Computed values

| Formula | Symmetry | Case | Method | Remark | Result | lab value |
|---|---|---|---|---|---|---|
| Nb₂LiO₄ | Pnnm | - | DFT-HSE06 | - | calculated band gap 0.00 eV | - |
| Cr3Si-type PtTi₃ | - | - | DFT-r2SCAN | - | lattice constant a 5.022 Å | a = 5.024 Å (A15) |
| BaMg2F6 | P4/mmm | - | DFT-r2SCAN | - | formation energy -3.92 eV/atom | - |
| alpha-BaSnP₂O₈(001) | - | a half layer of Ba termination above O, from the bulk band edges | DFT-HSE06 | - | surface ionization energy 5.23 eV | - |
| AgPtSc₂ | P4/mmm | - | DFT-r2SCAN | - | states at Fermi level with spin-orbit coupling 0.59 per eV per atom | - |
| In₄NiCoSc₂ | Amm2 | - | DFT-r2SCAN | - | mean Bader charge (Sc) 1.52 e; mean Bader charge (Co) -0.88 e; mean Bader charge (Ni) -0.95 e; mean Bader charge (In) -0.30 e | - |
| NiMgSiO₄ olivine | - | for T = 300 K | r2SCAN+U | - | lattice thermal conductivity 11 W/(m K); isotopically pure lattice thermal conductivity 12 W/(m K); lattice thermal conductivity in 100 nm grains 7.1 W/(m K); lattice thermal diffusivity 4.1 mm²/s; isochoric heat capacity 2.77 MJ/(m³ K); heat capacity weighted anharmonic linewidth percent of frequency 1.2 | - |
| AgGaS2 | P-4m2 | - | DFT-PBEsol | - | mean electron effective mass 0.11 m_e | - |
| Ca2RuIrSn4 | Amm2 | - | DFT-r2SCAN | - | shear modulus 40.0 GPa; Young's modulus 103 GPa; Poisson ratio 0.29; density 7.90 g/cm³; hydrostatic bulk modulus 79.7 GPa; universal anisotropy index 0.95 | - |
| Sr4Zn3Si5 | P-6m2 | - | DFT-r2SCAN | - | colour CIELAB (L*) 70; colour CIELAB (a*) 3; colour CIELAB (b*) 3; colour CIELAB (C*) 4 | - |
| Ag₄AsSe₃ | Cc | - | DFT-r2SCAN | - | resistivity times mean free path along worst axis 206 ×10⁻¹⁶ Ω m² | - |
| Nb₂Mg₃O₈ | C2/m | - | DFT-r2SCAN | - | density 3.77 g/cm³; energy above competing phases 179 meV/atom; cohesive energy 5.95 eV/atom | - |
| C4H4N6S4Zn | P212121 | - | r2SCAN+rVV10 | - | hole mass (along c) 6.7 m_e; hole mass (along b) 22 m_e; hole mass (along a) 43 m_e | - |
| CrHf₂B₆(10-10) | P6/mmm | 9.2-Å-thick slab | DFT-r2SCAN | doubtful: it includes the strain energy of another functional's geometry | surface energy 3.15 J/m2 | - |
| CoSe | - | atomically thin sheet, bilayer, parallel stacking, Se over Se | DFT-HSE06 | - | density of states within about 0.2 eV of the Fermi level 0.539 states/eV per atom | - |
| CsBF₄ | Pnma | - | r2SCAN + spin-orbit coupling | - | valence spin splitting 0.00 meV; valence spin splitting coefficient α 0.00 eV Å; conduction spin splitting 0.00 meV; conduction spin splitting coefficient α 0.00 eV Å | - |
| Zn₂PdMg | Pmmn | - | DFT-r2SCAN | - | nearest neighbours (Zn–Zn) 2.68 Å; nearest neighbours (Mg–Pd) 2.70 Å; nearest neighbours (Pd–Zn) 2.70 Å | - |
| Pu₂KBr₆ | P-31m | - | r2SCAN+rVV10 | - | site moments (Pu) 5.18 μB | - |
| I4/mmm TiGa3(101) on P42/mnm TaO2(100) | - | - | r2SCAN+rVV10 | - | work of separation 1.87 J/m²; shortest distance across 2.02 Å; contact potential -0.23 eV | - |
| amorphous Sb48Si15Te37 | - | - | r2SCAN with HSE06's shift | a learned potential made the glass | refractive index at 1550 nm 5.024 | - |
| RuSbP | P2₁/c | - | DFT-r2SCAN | - | states at the Fermi level per eV per atom of its element (Ru 4d) 0.68; states at the Fermi level per eV per atom of its element (Sb 5s) 0.019; states at the Fermi level per eV per atom of its element (Sb 5p) 0.44; states at the Fermi level per eV per atom of its element (P 3p) 0.32 | - |
| Ni₂NbCd | P4/mmm | - | DFT-PBEsol | - | lowest optical phonon at the zone centre (negative if imaginary) 114.3 cm⁻¹ | - |
| ZnCo₂Fe | P4/mmm | - | r2SCAN + spin-orbit coupling | - | orbital moments (spins along c, Co) 0.055 μB; orbital moments (spins along a, Co) 0.066 μB | - |
| Au₂CuTi | Pmmn | - | DFT-r2SCAN | - | quadrupole coupling size (Cu) 5.73 MHz; highest NQR line (Cu) 3.02 MHz | - |
| C₁₂H₃₂Se₂Si₄ | P-1 | - | r2SCAN+rVV10 | - | elastic constant (C11) 14.6 GPa; elastic constant (C12) 4.3 GPa; elastic constant (C13) 3.8 GPa; elastic constant (C22) 17.1 GPa; elastic constant (C23) 6.7 GPa; elastic constant (C33) 22.4 GPa | - |
| C₁₀H₉ClN₄OS | P-1 | - | r2SCAN+rVV10 | - | field gradient Vzz (O) -14.7 ×10²¹ V/m²; field gradient's asymmetry (O) 0.37; quadrupole coupling size (O) 9.11 MHz; highest NQR line (O) 2.67 MHz; field gradient Vzz (S) 20.7 ×10²¹ V/m²; field gradient's asymmetry (S) 0.79 | - |
| AuRh₂Zr₃ | P4/mmm | - | DFT-r2SCAN | - | formation energy -0.69 eV/atom | - |
| cubic perovskite SrSiO₃ | - | negative charge carriers (e⁻) | HSE06 + spin-orbit coupling | - | Seebeck coefficient at 900 K (doping 1e+18 per cm³) -495 μV/K; Seebeck coefficient at 900 K (doping 1e+19 per cm³) -299 μV/K; Seebeck coefficient at 900 K (doping 1e+20 per cm³) -125 μV/K | - |
| AlGeBO5 | Pnnm | - | r2SCAN+U | - | volume 9.7 Å³/atom | - |
| Ag5(AsO4)F2 | Amm2 | - | DFT-r2SCAN | - | mean Bader basin volume (Ag) 18.1 Å³; mean Bader basin volume (As) 7.8 Å³; mean Bader basin volume (O) 12.7 Å³; mean Bader basin volume (F) 12.3 Å³ | - |
| NaCl-type MgSe | - | Cu_{Mg} defect, at the allowed chemical potentials that minimize its formation energy | r2SCAN with HSE06 band edges | further charges may be stable | formation energy with Fermi level in mid gap 0.52 eV | - |
| Ga₄FeMgO₈ | Cm | - | r2SCAN+U | - | field gradient Vzz (Mg) 0.155 ×10²¹ V/m²; field gradient's asymmetry (Mg) 0.31; quadrupole coupling size (Mg) 0.744 MHz; highest NQR line (Mg) 0.219 MHz; field gradient Vzz (Fe) 20.3 ×10²¹ V/m²; field gradient's asymmetry (Fe) 0.43 | - |